HSE predicts that HfIrCu (Cmcm) has a unit-cell volume (12 atoms) of 194.2 Å³.

PET-MAD-S 1.6+D3(BJ) (machine-learned potential) predicts that Br2Cl2NaSb (Pm, monoclinic) has a cell volume of 175.0 Å³ and a number of formula units Z of 1.

r²SCAN predicts that Ta2WMo3 (Amm2) has a volume of the unit cell of 196.4 Å³ and a number of formula units Z of 2.

GGA-PBE predicts that Al2GaN4Y (Cm, monoclinic) has a unit-cell volume of 206.1 Å³ and a number of formula units Z of 2.

GGA-PBEsol gives C6Nb5Si (P31m, trigonal) a unit-cell volume (12 atoms) of 148.9 Å³ and a volume per atom of 12.41 Å³.

SOGGA gives AlBa2BiO6 (Fm-3m, cubic) a unit-cell volume of 528.6 Å³, a number of formula units Z of 4 and a volume per atom of 13.22 Å³.

GGA-PBE predicts that Ru2Si2SrTi (P4mm, tetragonal) has a cell volume (6 atoms) of 122.1 Å³.

r²SCAN predicts that AgMn2Pd6 (C2/m, monoclinic) (remark: not the ground state) has a unit cell volume of 273.6 Å³, a number of formula units Z of 2 and a volume per atom of 15.20 Å³.

r²SCAN gives Rh2SbY (Fm-3m, cubic) a volume of the unit cell of 289.8 Å³ and a number of formula units Z of 4.

SevenNet-l3i5 (machine-learned potential) predicts that Mn2Ni4AuSi (R-3m) has a conventional cell volume (hexagonal axes) of 298.8 Å³, a number of formula units Z of 3 and a volume per atom of 12.45 Å³.

r2SCAN+rVV10 predicts that C3H8CaNO7P (P21) has a unit cell volume of 377.6 Å³ and a number of atoms in the cell of 42.

r²SCAN predicts that Ir6MnSc5 (Immm, orthorhombic) has a unit cell volume (Z = 2) of 387.6 Å³.

GGA-PBEsol gives Hf2N3Ta (C2/m, monoclinic) a cell volume of 132.8 Å³, a number of atoms in the cell of 12 and a volume per atom of 11.07 Å³.

r2SCAN+rVV10 predicts that CsMnSe3V (Cmcm, orthorhombic) has a cell volume V of 628.3 Å³ and a number of formula units Z of 4.

LDA gives CaGeSi (R3m, rhombohedral) a unit-cell volume (hexagonal axes) of 198.2 Å³ and a number of atoms in the cell of 9.

PET-OMat-S (machine-learned potential) predicts that La4Pb3 (I-43d, cubic) has a unit cell volume (28 atoms) of 978.3 Å³.

SevenNet-0 (machine-learned potential) gives CaCu5 (P6/mmm, hexagonal) a unit-cell volume of 91.04 Å³, a number of formula units Z of 1 and a volume per atom of 15.17 Å³.

r²SCAN predicts that F6MgNa2Zn (P21/c, monoclinic) has a volume of the conventional unit cell of 226.8 Å³ and a number of formula units Z of 2.

GGA-PBEsol gives Cs2LiS4V (Fddd, orthorhombic) a unit cell volume (Z = 8) of 1902 Å³.

LDA predicts that tantala (I4/mmm, tetragonal) has a conventional cell volume of 259.5 Å³ and a number of formula units Z of 2.

r²SCAN predicts that Cd3ZnO4 (Pmn21) has a cell volume (32 atoms) of 408.3 Å³.

GGA-PBE gives cobalt rhodite (Fd-3m, cubic) a volume of the unit cell (Z = 8) of 626.4 Å³.

GGA-PBEsol predicts that CuGaZn2 (P63/mmc, hexagonal) has a unit cell volume (8 atoms) of 114.1 Å³.

r²SCAN gives As2Pd8Sb (C2/m, monoclinic) a volume of the unit cell of 356.0 Å³ and a number of atoms in the cell of 22.